Task: estimate the HSE06 + spin-orbit coupling result for La1 N3 Y2 in C2/m, #12.
Answer: S_undoped(600 K) with DOS scattering -770 μV K⁻¹ and S_undoped(900 K) with DOS scattering -573 μV K⁻¹

Q: What does r²SCAN+U shifted to the HSE06 gap give for Mn(AsF6)2 in I-42d?
A: The n(E ⊥ c) at 589 nm is 1.41 and the refractive index n in the crystallographic c direction at λ = 589 nm is 1.42.

Q: What does r²SCAN give for Al10 Ru2 Sc1 in Cmcm, #63?
A: The unscreened intraband plasma energy is 2.24 eV, the lowest unscreened intraband plasma energy over electric-field directions is 1.93 eV, the first (lowest) plasmon energy is 17.43 eV, the solar absorptance at zero transmittance is 43 %, the visible transmittance T_vis at a film thickness of 10 nm is 17 % and the width of the photon-energy range with hyperbolic dispersion is 0.00 eV.

Q: What does r²SCAN give for MgAgAu4Al2 in R-3m?
A: The position of the reflectivity dip is 620 nm and the reflectance at the dip is 69 %.

Task: estimate the r²SCAN result for Ag1 P2 Pd1 Sr2 in P-6m2, #187.
Answer: real part of the dielectric function at 633 nm 6.3 and imaginary part of the dielectric function at 633 nm 4.7

Task: estimate the r²SCAN+rVV10 result for Bi2 Ca1 Se4 in R-3m, #166.
Answer: Bi quadrupolar coupling magnitude 29.7 MHz and highest-frequency Bi NQR line 4.95 MHz

Q: What does r²SCAN+U shifted to the HSE06 gap give for Ce2 F4 Se1 in R-3m, #166?
A: The direct-transition absorption onset at α = 1 × 10⁴ cm⁻¹ is 3.93 eV, the calculated absorption edge offset above Eg is 0.00 eV, the direct-transition absorption onset at α = 10 × 10⁴ cm⁻¹ is 5.27 eV, the direct absorption coefficient at 589 nm is 0.00 per μm and the η_max of an ideal 0.5 μm thick solar cell (direct transitions only) is 0.1 %.

Task: estimate the r²SCAN result for Pd3 Sn1 Sr1 in Imma, #74.
Answer: plasma frequency 3.69 eV, r.m.s. Fermi speed 5.22 ×10⁵ m/s, ρ0λ product 20.4 ×10⁻¹⁶ Ω m², minimum plasma frequency 3.55 eV, largest principal plasma frequency 3.83 eV and product of resistivity and electron mean free path along the most favourable axis 17.6 ×10⁻¹⁶ Ω m²

Q: What does PBEsol + spin-orbit coupling give for NiAs-type RhBi?
A: The Tc (μ* = 0.10) is 5.4 K and the Tc (μ* = 0.16) is 3.4 K.

Task: estimate the r²SCAN+rVV10 with HSE06 band edges result for antisite Sn on the Cd sublattice (SnCd) in chalcopyrite CdSnAs2 (under the most favorable growth conditions for the defect) (remark: further charges may be stable).
Answer: midgap formation energy -0.01 eV

Q: What does r²SCAN+U give for Ni5 O24 P6 Sb1 in R3, #146?
A: The elastic modulus c11 is 175 GPa, the elastic modulus c12 is 65.8 GPa, the elastic modulus c13 is 68.3 GPa, the elastic modulus c33 is 186 GPa, the elastic modulus c44 is 44.1 GPa and the elastic modulus c14 is 2.9 GPa.

Q: What does r²SCAN give for the Ag1 P1 Pd5 (100) surface in P4/mmm, #123 (Pd3P-terminated, with Pd2Ag beneath and, on the other side, Pd2Ag-terminated, with Pd3P beneath)?
A: The mean surface energy γ is 1.43 J/m^2 and the average of the principal surface stresses (mean of both faces, tension positive) is 1.9 N/m.

Task: estimate the r²SCAN result for ordered Hf0.875Zr0.125O2 in I-4m2, #119.
Answer: V/N 11.1 A^3/atom

Task: estimate the r²SCAN with HSE06 band edges result for Mo incorporated on the As sublattice (MoAs) in As2 Ba1 O8 Zn2 in P21/c, #14 (Wyckoff 4e, x = 0.45, y = 0.7, z = 0.07).
Answer: ZPL position for hole capture by a center of charge 0 4.27 eV, reorganisation energy λ for hole capture by a centre of charge 0 1.12 eV, average phonon energy ⟨ħω⟩ for hole trapping at a defect of charge 0 78 meV, lower bound on the HR factor for hole capture at charge 0 14.4, classical barrier for nonradiative hole capture in charge state 0 2.21 eV and PL peak position for radiative hole capture by the 0 charge state 3.15 eV

Task: estimate the r²SCAN+U result for Ca3 Fe2 O8 Ti1 in P21, #4.
Answer: electron DOS mass mde 7.7 m_0, effective density of states at the conduction band edge at room temperature 5.3e+20 cm⁻³, energy offset of the next same-spin conduction band 0.00 eV, hole mass 1.7 m_0, mdh* 3.0 m_0 and effective density of states in the valence band at room temperature 1.3e+20 cm⁻³

Task: estimate the r²SCAN+rVV10 shifted to the HSE06 gap result for C6H10ClNO in C2/c.
Answer: direct-transition absorption onset at α = 1 × 10⁴ cm⁻¹ 5.75 eV, calculated absorption edge offset above Eg 0.24 eV, direct-transition absorption onset at α = 10 × 10⁴ cm⁻¹ 5.87 eV, direct absorption coefficient at 589 nm 0.00 per μm and η_max of an ideal 0.5 μm thick solar cell (direct transitions only) 0.0 %